| Formula | Space group | Case | Method | Remark | Result |
|---|---|---|---|---|---|
| Bi2SbS4I | C2/m | - | r2SCAN+rVV10 | - | hole effective mass at 19 degrees from the direction perpendicular to the ab plane 0.28 m_0; hole effective mass along the b axis 0.45 m_0; hole effective mass m_h* at 19° from [100] 0.68 m_0 |
| Sn2Se3 | Pnma | (102) surface | r2SCAN+rVV10 | - | E_surf 0.3 J m⁻² |
| Gd₂₄Ga₇SbO₄₈ (111̄) | Cm | - | r²SCAN | - | E_surf 1.2 J m⁻² |
| collinsite (Ca₂Mg(PO₄)₂·2H₂O) | - | nitrogen atom occupying an oxygen lattice site (NO), Wyckoff 2i, x = 0.07, y = 0.95, z = 0.28, growth conditions giving the defect its lowest formation energy | r2SCAN with HSE06 band edges | - | formation energy at the VBM for charge state +1 2.18 eV; formation energy at the VBM for charge state 0 3.82 eV; formation energy at the VBM for charge state -1 6.88 eV |
| K2BeGeCl6 | R3 | - | MACE-MPA-0 (machine-learned potential) | doubtful: it relaxed to a cell whose proportions differ from the given one's by over 8% | formation enthalpy -1.6 eV per atom |
| Cu₂HgSiS₄ | Pc | shear strain of +4.5% between the [001] and [010] directions | r²SCAN | - | lowest zone-center optical phonon frequency (negative if imaginary) 38.34 cm^-1 |
| zirconium(IV) molybdate | C2/m | uniaxial strain ∥ [001]: +0.8% | vdW-DF-cx | - | calculated E_g^dir 2.957 eV |
| 6H-ZnS | P63mc | interstitial Zn | DD-RSH-CAM | further charges may be stable | zero-phonon line for hole capture in charge state +1 2.80 eV; d_FC (hole capture, initial charge state +1) 0.78 eV; vertical emission energy for radiative hole capture by the +1 state 2.03 eV; PL FWHM (300 K, hole capture, initial charge +1) 0.49 eV |
| CoNiS₃ | R3̄ | - | GGA-PBEsol | - | V/N 14 Å3/atom |
| Bi₂Fe₂O₇ | Fd3̄m | - | r2SCAN+U | - | density of electronic states at ε_F 0.34 per eV per atom |
| ScB₁₂H₁₂ | C2/c | - | r²SCAN | - | scandium 3d occupation number per atom 1.6; occupied Sc 3d band center relative to the valence band maximum -2.70 eV; boron 2p occupation number per atom 2.4; occupied B 2p band center relative to the valence band maximum -6.13 eV; hydrogen 1s occupation number per atom 0.9; occupied H 1s band center relative to the valence band maximum -6.32 eV |
| Mg₆Ag₅In | Immm | - | r²SCAN | - | avg. Bader charge (Mg) 1.55 e; avg. Bader charge (Ag) -1.59 e; avg. Bader charge (In) -1.36 e |
| CaPd₂Pt₃ | P6/mmm | - | r²SCAN | - | palladium 4d occupation number per atom 9.4; occupied Pd 4d band center relative to the Fermi level -2.78 eV; platinum 5d occupation number per atom 9.0; occupied Pt 5d band center relative to the Fermi level -3.18 eV |
| Cu₂PdAlSe₄ | I4̄2m | - | r²SCAN | - | volume-normalised absorption cross-section of a small spherical particle in water over 400–700 nm 28 μm²/μm³; volume-normalised absorption cross-section of a small spherical particle in water over 700–1350 nm 15 μm²/μm³ |
| Sr2ScNpS6 | P21/c | - | r²SCAN | - | largest on-site spin moment (sphere-integrated) 2.33 Bohr magnetons |
| CoZnAl₂ | Cmcm | - | GGA-PBEsol | - | formation enthalpy -0.2 eV per atom |
| Co₂Ge₃ | C2/c | - | GGA-PBEsol | - | compression modulus 134 GPa |
| P4/nmm TaMoN(001) on F-43m ZnTe(100) | - | - | r2SCAN+rVV10 | - | shortest interatomic distance across the interface 2.04 angstrom; interfacial dipole -0.924 eV |
| CsHfS3 | C2/c | - | r2SCAN+rVV10 | - | electron effective mass along [001] 0.58 m_0; b-axis electron effective mass 4.4 m_0; m_e* (⊥ bc) 5.8 m_0 |
| MgZrN₂ | R3̄m | - | r2SCAN+SOC | - | Seebeck coefficient at zero doping and 900 K with 1/τ(E) ∝ DOS(E) -743 uV/K |
| CrPt₄Cu₃ | C2/m | palladium atom occupying a copper lattice site (PdCu) (next to 4 Cr and 8 Pt), 1-in-12 replacement | HSE12s | - | DOS near E_F (about ±0.4 eV) 0.347 states/eV per atom; total magnetic moment per cell 14.13 Bohr magnetons; largest local spin magnetic moment μ_spin 3.404 Bohr magnetons |
| ordered MgSiAs₁.₅P₀.₅ | C2 | - | HSE | - | calculated minimum direct band gap 1.83 eV |
| KLiHfCl6 | P-31c | - | r2SCAN+rVV10 | - | highest-frequency Cl NQR line 6.20 MHz |
| NiGeRuO₅ | P1̄ | - | r2SCAN+U | - | density ρ 5.87 g/cm^3; E_hull (compound itself excluded from the hull) 128 meV atom⁻¹ |